DFT results

DFT-r2SCAN run on CaCo6Ge6 [Immm] finished: magnetic moment per atom = 0.00 μB/atom
DFT-PBEsol run on Ba3Fe2CuO8 [Pmmm] finished: magnetic moment per atom = 0.54 μB/atom